Simulation summary

With r2SCAN, we obtain for Sc6HfIn5 [Immm] a scandium 3d density of states at the Fermi energy per eV per scandium atom of 0.88, a hafnium 5d density of states at the Fermi energy per eV per hafnium atom of 1.45, an indium 5s density of states at the Fermi energy per eV per indium atom of 0.013 and an indium 5p density of states at the Fermi energy per eV per indium atom of 0.20.
With r2SCAN, we obtain for Tm3Cu4Sn4 [Immm] a N(E<sub>F</sub>) with SOC of 0.19 per eV per atom.
With r2SCAN, we obtain for W<sub>5</sub>Nb<sub>2</sub>Ta [Amm2] a DOS near E<sub>F</sub> (about ±0.4 eV) of 0.520 states/eV per atom and an energy relative to the I4/mmm ordering of -3.474 meV/atom.
Calculations on Zn<sub>3</sub>Pd<sub>4</sub>Zr [R-3m] with r2SCAN yield a resistivity × MFP, worst axis of 14.1 ×10⁻¹⁶ Ω m².
Calculations on Ba2Pd3AuSn4 [P-4m2] with r2SCAN yield a hyperbolic window width of 0.00 eV and a mean interband ε″ (800–2500 nm) of 33.
Calculations on RuCo<sub>2</sub>Ti<sub>3</sub>Si<sub>3</sub> [Amm2] with HSE06 (remark: doubtful: it includes the strain energy of another functional's geometry) yield a TiCoSi–TiRuSi mixing energy (P-62m endmembers as reference) of 6.828 meV/atom.
With r2SCAN, we obtain for η-Co<sub>3</sub>W<sub>3</sub>C a principal component of the electric field gradient at the tungsten site of 19.5 ×10²¹ V/m², a W quadrupolar asymmetry parameter η<sub>Q</sub> of 0.91, a principal component of the electric field gradient at the carbon site of -0.13 ×10²¹ V/m² and a C quadrupolar asymmetry parameter η<sub>Q</sub> of 0.00.
Calculations on ZnFe<sub>2</sub>Se<sub>4</sub>O<sub>12</sub> [Pc] with r2SCAN+U yield a largest sphere-integrated spin magnetic moment of 3.99 μ_B, a mean spin-splitting energy over the uppermost 1 eV of the occupied bands of 0.015 eV, an avg. spin splitting (CBM to CBM + 1 eV) of 0.011 eV and an energy difference E<sub>non</sub>-AM − E<sub>AM</sub> between the most stable non-altermagnetic and altermagnetic orders of 0.5 meV per magnetic atom.
With PET-MAD-S 1.6+D3(BJ) (machine-learned potential), we obtain for a nanosheet of CdAt<sub>2</sub> [R-3m] (2-layer stack) an energy of cleavage of 0.28 J m⁻².
With r2SCAN, we obtain for Co<sub>11</sub>Sm<sub>3</sub>B<sub>4</sub> [P6/mmm] a principal component of the electric field gradient at the boron site of -0.19 ×10²¹ V/m², a B quadrupolar asymmetry parameter η<sub>Q</sub> of 0.00, an abs(C<sub>Q</sub>) for B of 0.190 MHz and a highest nuclear quadrupole resonance frequency of boron of 0.095 MHz.
Calculations on Rh<sub>3</sub>W [P6<sub>3</sub>/mmc] with r2SCAN yield an energy below which phonons contribute half of the electrical resistivity at 77 K of 18 meV.
Calculations on GaInRb<sub>2</sub>F<sub>6</sub> [R-3] with r2SCAN yield a nearest-neighbour Ga–F distance of 1.90 Å, a nearest-neighbour In–F distance of 2.62 Å and a nearest-neighbour Rb–F distance of 2.87 Å.
Calculations on CrZnTlCl<sub>6</sub> [P312] with HSE06 yield a maximum magnitude of the atomic-sphere moment μ(Cr) of 2.77 μ_B.
Calculations on melt-quenched amorphous Zr<sub>0.68</sub>La<sub>0.32</sub>O<sub>1.14</sub>N<sub>0.47</sub> with r2SCAN with HSE06's shift (remark: a learned potential made the glass) yield a calculated Tauc band gap of 3.416 eV and an index of refraction at 633 nm of 2.362.
Calculations on TiNpAcO<sub>6</sub> [P312] with r2SCAN+U yield a ΔH<sub>f</sub> of -3.42 eV atom⁻¹.
With r2SCAN, we obtain for Zn<sub>3</sub>PtIr<sub>2</sub>Y<sub>3</sub> [P-62m] a hyperbolic window width of 0.00 eV and a mean interband ε″ (800–2500 nm) of 45.